Al2AsP (space group P-4m2) by SCAN => volume of the unit cell 86.46 Å³, number of formula units Z 1
MgZn(SeCN)<sub>4</sub> (space group P-1) by r²SCAN => volume of the unit cell (14 atoms) 274.5 Å³, volume per atom 19.61 Å³
NaZnSb (space group P4/nmm) by DFT-LDA => volume of the unit cell 135.4 Å³, number of formula units Z 2
SrNb<sub>2</sub>Cu<sub>2</sub> (space group I4/mmm) by DFT-LDA => volume of the unit cell 187.3 Å³, number of formula units Z 2, volume per atom 18.73 Å³